{"compound": "hexagonal Al3IrY2", "space_group": "P6_3/mmc", "method": "r2SCAN", "site-resolved magnetic moment (Y) [Bohr magnetons]": 0.10}
{"compound": "interstitial F atom at the GeO2-on-Ge(111) interface", "system": "1.79×10¹⁴ atoms/cm²", "method": "r2SCAN", "remark": "another sort of site lies lower; a nearly equal site gives another shift; energies inside the insulator are largely the cost of charging the slab; an idealized interface; this method failed its lab check", "energy of an interstitial in bulk Ge relative to the main interface site [eV]": 0.86, "energy at an interstitial site in the interface with respect to the main interfacial site [eV]": 0.00, "interfacial substitutional (O site) energy offset from the main interface site [eV]": -0.22, "energy of an interstitial in bulk GeO2 relative to the main interface site [eV]": 1.44, "energy for O-site substitution in the GeO2 interior with respect to the main interfacial site [eV]": 1.12}
{"compound": "(110)-oriented monoclinic InMg16Sr2 surface", "space_group": "Cm", "method": "r2SCAN", "surface energy per unit area [J m⁻²]": 0.69}
{"compound": "triclinic Ga6SnZn", "space_group": "P-1", "method": "r2SCAN", "interband ε2 at 0.5 eV": 122, "interband ε2 at 0.75 eV": 39, "interband ε2 at 1 eV": 26, "interband ε2 at 1.25 eV": 28, "interband ε2 at 1.5 eV": 31, "interband ε2 at 2 eV": 33}
{"compound": "tetragonal yttrium oxyfluoride", "space_group": "P4/nmm", "method": "r2SCAN", "Vzz at the F nucleus [×10²¹ V/m²]": -0.49, "F-site field-gradient asymmetry parameter": 0.00}
{"compound": "MoNbAs3", "space_group": "C2/m", "method": "PET-OMAD-S (machine-learned potential)", "remark": "without LO-TO splitting", "highest phonon wavenumber at q = 0 (without LO–TO splitting) [cm^-1]": 286}
{"compound": "tetragonal CaIrTa", "space_group": "P4/nmm", "method": "PET-OMat-S (machine-learned potential)", "remark": "without LO-TO splitting", "highest phonon wavenumber at q = 0 (without LO–TO splitting) [cm^-1]": 199}
{"compound": "orthorhombic Mg2OSe", "space_group": "Pmmn", "system": "at T = 600 K", "method": "r2SCAN", "3rd-order/2nd-order force ratio in percent for thermal displacements with classical statistics": 21, "four-phonon percentage of the total scattering rate of heat-carrying phonons": 15, "wave-like tunneling share of κL in percent": 12}
{"compound": "orthorhombic MnO8PbSb2", "space_group": "Cmmm", "method": "r2SCAN", "ΔEf [eV per atom]": -1.49}
{"compound": "B4C", "space_group": "Cm", "system": "Fe on C's site", "method": "r2SCAN, against HSE06's band edges", "donor ionization energy ΔED from the conduction band edge [eV]": 1.83, "defect acceptor level above the valence band edge [eV]": 1.97, "distance of the deepest charge transition level from the closer band edge [eV]": 1.83}
{"compound": "Ag3CuAl2", "space_group": "Pm", "method": "PBEsol", "mean atomic volume [Å³/atom]": 15.2}
{"compound": "rhombohedral Ca3I8Tl2", "space_group": "R-3m", "method": "the Bethe-Salpeter equation (on r2SCAN's bands)", "BSE binding energy of the lowest singlet exciton [eV]": 0.667, "E(first bright exciton) − E(S1) [meV]": 0.000, "energy of the first non-dark singlet exciton relative to the lowest singlet [meV]": 0.000, "total oscillator strength f_tot of the first bright exciton [per nm³]": 2.31, "oscillator strength f of the lowest-energy bright exciton, maximized over light polarization [per nm³]": 3.47, "exciton singlet–triplet splitting [meV]": 439.4}
{"compound": "orthorhombic CoPb2", "space_group": "Fddd", "system": "in the CoIn2 lattice", "method": "PBEsol", "average nearest-neighbor distance ⟨dNN⟩ [Å]": 2.658, "average Pb-site bond length (4 nearest neighbors) [Å]": 2.700}
{"compound": "monoclinic AgAl6Ca2", "space_group": "C2/m", "method": "r2SCAN", "spectral width of the hyperbolic regime [eV]": 0.00, "absorptive part ε2 of the interband dielectric function averaged from 800 to 2500 nm": 43}
{"compound": "Ba2SrCaS4", "space_group": "P2/m", "system": "at 600 K", "method": "r2SCAN+rVV10", "κL [W/m-K]": 2.3, "κL (isotopically pure) [W/m-K]": 2.3, "κL at 100 nm grain size [W/m-K]": 1.5, "lattice heat diffusivity [mm²/s]": 1.6, "CV/V [MJ/(m³ K)]": 1.42, "heat-capacity-weighted relative anharmonic linewidth (% of phonon frequency)": 4.6}
{"compound": "triclinic Bi4P6Se18", "space_group": "P-1", "method": "r2SCAN+rVV10", "C44 [GPa]": 10.7, "C55 [GPa]": 15.8, "C66 [GPa]": 15.0, "C14 [GPa]": 1.1, "C15 [GPa]": -0.6, "C16 [GPa]": 1.2}
{"compound": "film of Nb3S4(10-10) (P6_3/m) on HfS2(0001) (P-3m1)", "method": "r2SCAN+rVV10", "remark": "this method failed a lab check: work of separation", "work of separation [J m⁻²]": 0.96}
{"compound": "tetragonal Al2NiPt9", "space_group": "P4/mmm", "method": "r2SCAN", "number of 3d electrons per nickel atom in filled states": 8.7, "EF-referenced center of mass of the occupied Ni 3d partial DOS [eV]": -2.09, "number of 5d electrons per platinum atom in filled states": 8.9, "EF-referenced center of mass of the occupied Pt 5d partial DOS [eV]": -3.64, "number of 3p electrons per aluminum atom in filled states": 2.1, "EF-referenced center of mass of the occupied Al 3p partial DOS [eV]": -5.12}
{"compound": "cubic La6Mg2N", "space_group": "Fm-3m", "method": "r2SCAN", "Vzz at the La nucleus [×10²¹ V/m²]": -5.36, "La-site field-gradient asymmetry parameter": 0.00, "modulus of the lanthanum nuclear quadrupole coupling e²Qq/h [MHz]": 26.7, "highest La NQR frequency [MHz]": 5.72, "Vzz at the Mg nucleus [×10²¹ V/m²]": 0.00, "Vzz at the N nucleus [×10²¹ V/m²]": 0.00}
{"compound": "film of RuAl(110) (Pm-3m) on SrMg2Sb2(0001) (P-3m1)", "method": "r2SCAN+rVV10", "remark": "this method failed a lab check: work of separation", "work of separation [J m⁻²]": 1.94}
{"compound": "CaAgAs2", "space_group": "Pnma", "method": "r2SCAN with the coupling to phonons", "γ (r2SCAN) [mJ/(mol K²)]": 7.83}
{"compound": "monoclinic Al2As4CaSr2", "space_group": "C2/m", "system": "hole carriers", "method": "HSE06 + spin-orbit coupling", "Seebeck coefficient α for a doping density of 1e+18/cm³ at 900 K [μV K⁻¹]": 228, "Seebeck coefficient α for a doping density of 1e+19/cm³ at 900 K [μV K⁻¹]": 449, "Seebeck coefficient α for a doping density of 1e+20/cm³ at 900 K [μV K⁻¹]": 265, "Seebeck coefficient α for a doping density of 1e+21/cm³ at 900 K [μV K⁻¹]": 97}
{"compound": "orthorhombic YZnZr", "space_group": "Cmcm", "method": "r2SCAN", "Vzz at the Y nucleus [×10²¹ V/m²]": -3.85, "Y-site field-gradient asymmetry parameter": 0.97, "Vzz at the Zr nucleus [×10²¹ V/m²]": 6.68, "Zr-site field-gradient asymmetry parameter": 0.63, "modulus of the zirconium nuclear quadrupole coupling e²Qq/h [MHz]": 28.4, "highest Zr NQR frequency [MHz]": 8.00}
{"compound": "rhombohedral tricalcium silicate", "method": "r2SCAN", "remark": "signs depend on the cell's orientation", "lattice contribution to the linear electro-optic coefficient r13 [pm/V]": 0.70, "lattice contribution to the linear electro-optic coefficient r51 [pm/V]": -0.44, "lattice contribution to the linear electro-optic coefficient r33 [pm/V]": 0.31, "lattice contribution to the linear electro-optic coefficient r22 [pm/V]": 0.16}
{"compound": "orthorhombic barium titanium germanate (Ba2TiGe2O8)", "space_group": "Cmm2", "method": "HSE06+D3", "computed energy band gap [eV]": 5.70}
{"compound": "Sr2NF", "space_group": "R-3m", "method": "r2SCAN", "centroid of the Sr-projected phonon DOS [cm^-1]": 136, "centroid of the N-projected phonon DOS [cm^-1]": 347, "centroid of the F-projected phonon DOS [cm^-1]": 163}
{"compound": "triclinic F4N2Sn", "space_group": "P-1", "method": "HSE06", "computed energy band gap [eV]": 6.02}
{"compound": "monoclinic BF5Mn", "space_group": "C2/c", "method": "r2SCAN+U shifted to the HSE06 gap", "n(0)": 1.38, "high-frequency dielectric constant ε∞": 1.90, "real part of the complex refractive index at 589 nm": 1.38, "Δn (long-wavelength limit)": 0.025, "Δn(589 nm)": 0.026, "Vd": 99}
{"compound": "MnRuNiAl", "space_group": "F-43m", "system": "+1.5% uniaxial strain along [001]", "method": "HSE06", "remark": "without LO-TO splitting", "highest phonon wavenumber at q = 0 (without LO–TO splitting) [cm^-1]": 302}
{"compound": "GdY3O6", "space_group": "C2", "method": "r2SCAN", "remark": "without LO-TO splitting", "highest phonon wavenumber at q = 0 (without LO–TO splitting) [cm^-1]": 586}
{"compound": "tetragonal AgBa2Zn", "space_group": "P4/mmm", "method": "r2SCAN", "λ at the reflectance dip [nm]": 590, "reflectance at the dip minimum [%]": 31}
{"compound": "TiCo2Ir", "space_group": "P4/mmm", "method": "r2SCAN", "remark": "metallic, and in good metals electrons carry most of the heat", "electronic thermal conductivity from the Wiedemann–Franz law at 300 K [W/m-K]": 45, "Pugh ratio (K/G)": 2.35, "compressional wave velocity [km/s]": 5.37, "transverse speed of sound [km/s]": 2.80, "mean acoustic wave velocity [km/s]": 3.13, "characteristic Debye temperature Θ [K]": 399, "minimal lattice thermal conductivity (k_min) [W/m-K]": 1.1}